Calculated properties

magnesium vanadium nitride Mg$_2$VN$_3$ (space group #36) by Kwant, on bands from HSE06 with spin-orbit coupling (remark: or less, for an indirect gap, without phonons) => tunnel diode peak current density J$_P$ -6 log₁₀ of A/cm², tunnelling current at a reverse bias of 0.3 V -6 log₁₀ of A/cm²